compound & space group & theory & result \\
\hline
Mg2Zr3TaN6 & C2/m & DFT-r2SCAN & principal EFG component V$_{zz}$ at the Mg site 0.10 ×10²¹ V/m²; asymmetry parameter of the electric field gradient at Mg 0.99; Mg quadrupolar coupling magnitude 0.504 MHz; highest pure quadrupole resonance frequency of magnesium 0.134 MHz; principal EFG component V$_{zz}$ at the Ta site 7.49 ×10²¹ V/m²; asymmetry parameter of the electric field gradient at Ta 0.76 \\
Y2NiRhO6 & C2/m & r2SCAN+U & principal EFG component V$_{zz}$ at the Y site -9.30 ×10²¹ V/m²; asymmetry parameter of the electric field gradient at Y 0.56; principal EFG component V$_{zz}$ at the Ni site 4.10 ×10²¹ V/m²; asymmetry parameter of the electric field gradient at Ni 0.39; Ni quadrupolar coupling magnitude 16.1 MHz; highest pure quadrupole resonance frequency of nickel 8.24 MHz \\
Ca$_{3}$Cu$_{2}$Mg$_{7}$ & R$\bar{3}$m, rhombohedral & DFT-r2SCAN & principal EFG component V$_{zz}$ at the Cu site -0.69 ×10²¹ V/m²; asymmetry parameter of the electric field gradient at Cu 0.00; Cu quadrupolar coupling magnitude 3.65 MHz; highest pure quadrupole resonance frequency of copper 1.83 MHz \\
CuPd$_{6}$Sb$_{2}$ & C2/m, monoclinic & DFT-r2SCAN & principal EFG component V$_{zz}$ at the Cu site 2.69 ×10²¹ V/m²; asymmetry parameter of the electric field gradient at Cu 0.84; Cu quadrupolar coupling magnitude 14.3 MHz; highest pure quadrupole resonance frequency of copper 7.94 MHz; principal EFG component V$_{zz}$ at the Sb site 4.85 ×10²¹ V/m²; asymmetry parameter of the electric field gradient at Sb 0.48 \\
Cs2Mn(CO3)2 & R-3m & r2SCAN+U & principal EFG component V$_{zz}$ at the Cs site 7.53 ×10²¹ V/m²; asymmetry parameter of the electric field gradient at Cs 0.00; Cs quadrupolar coupling magnitude 0.625 MHz; highest pure quadrupole resonance frequency of cesium 0.134 MHz; principal EFG component V$_{zz}$ at the Mn site 2.73 ×10²¹ V/m²; asymmetry parameter of the electric field gradient at Mn 0.00 \\
CaRh3Si2 & Imma & DFT-r2SCAN & principal EFG component V$_{zz}$ at the Ca site 2.27 ×10²¹ V/m²; asymmetry parameter of the electric field gradient at Ca 0.32; Ca quadrupolar coupling magnitude 2.24 MHz; highest pure quadrupole resonance frequency of calcium 0.474 MHz; principal EFG component V$_{zz}$ at the Si site -3.59 ×10²¹ V/m²; asymmetry parameter of the electric field gradient at Si 0.62 \\
calcium chloride & Pbcn, orthorhombic & r2SCAN+rVV10 & principal EFG component V$_{zz}$ at the Ca site -0.36 ×10²¹ V/m²; asymmetry parameter of the electric field gradient at Ca 0.22; Ca quadrupolar coupling magnitude 0.352 MHz; highest pure quadrupole resonance frequency of calcium 0.075 MHz; principal EFG component V$_{zz}$ at the Cl site -4.31 ×10²¹ V/m²; asymmetry parameter of the electric field gradient at Cl 0.50 \\
Cu$_{2}$GaSc$_{4}$Zn & R$\bar{3}$m, rhombohedral & DFT-r2SCAN & principal EFG component V$_{zz}$ at the Cu site 0.17 ×10²¹ V/m²; asymmetry parameter of the electric field gradient at Cu 0.00; Cu quadrupolar coupling magnitude 0.895 MHz; highest pure quadrupole resonance frequency of copper 0.447 MHz; principal EFG component V$_{zz}$ at the Zn site -0.06 ×10²¹ V/m²; asymmetry parameter of the electric field gradient at Zn 0.00 \\